First-principles data

Within MS-PBEl, Pb4 S2 Se1 Te1 (space group #99) (+3% uniaxial strain along [100]) is found to have a calculated band gap of 0.24 eV.
Ba replacing Ge (BaGe) in zinc-blende Ge0.5Si0.5 was studied in r2SCAN with HSE06 band edges (remark: further charges may be stable), where its E_rel (h⁺ capture at q = -1) equals 0.33 eV, its average phonon energy for hole capture in charge state -1 equals 20 meV, its lower bound on the Huang–Rhys factor S for hole capture in charge state -1 equals 16.3 and its classical hole capture barrier (q = -1) equals 0.09 eV.
Within r²SCAN, the O 1s core level of wolframite-type MgMoO4 (space group P2/c) (reference: IrO2, in space group 136) is found to have a BE relative to the VBM of 527.98 eV, a chemical shift of the core level of -2.02 eV, an initial-state contribution to the core-level shift of -3.29 eV and a core-hole screening contribution to the binding energy shift of 1.27 eV.
Ag1 Al5 Co4 (space group #123) was studied in LAK (remark: doubtful), where its mean density of states in a window of roughly ±0.2 eV centred on EF equals 0.430 states/eV per atom.
C8 Ta2 Tc7 W1 Zr6 (space group #25) was studied in r²SCAN, where its bulk modulus equals 268 GPa.
1T-TiSe2 was studied in r2SCAN with spin–orbit coupling (remark: The undoped crystal's own electrons and holes change the coefficient by 10 μV/K or more up to 10²⁰ per cm³ at 300 K, up to 10²¹ at 600 K and up to 10²¹ at 900 K, and the second set's often at heavier doping and lower temperature too. Those values, of which some even have their sign reversed, hang on the overlap, and on giving electrons and holes the same relaxation time. r2SCAN can close a real gap. HSE06 gives these bands no gap), where its intrinsic electrical conductivity in the a direction divided by the relaxation time at 300 K equals 71 ×10¹⁸ per Ω m s, its intrinsic electrical conductivity in the a direction divided by the relaxation time at 600 K equals 78 ×10¹⁸ per Ω m s, its intrinsic electrical conductivity in the a direction divided by the relaxation time at 900 K equals 88 ×10¹⁸ per Ω m s, its c-axis electrical conductivity per relaxation time σ/τ of the undoped material at 300 K equals 12 ×10¹⁸ per Ω m s, its c-axis electrical conductivity per relaxation time σ/τ of the undoped material at 600 K equals 15 ×10¹⁸ per Ω m s and its c-axis electrical conductivity per relaxation time σ/τ of the undoped material at 900 K equals 19 ×10¹⁸ per Ω m s.
Within HSE06+BSE, Bi2 Ca1 Hf1 O6 (space group #146) (at 6 GPa) is found to have a refractive index at 589 nm including excitonic effects of 2.584.
Al2 Rh1 Ti6 (space group #189) was studied in r²SCAN, where its mass per unit volume equals 4.92 g/cm³.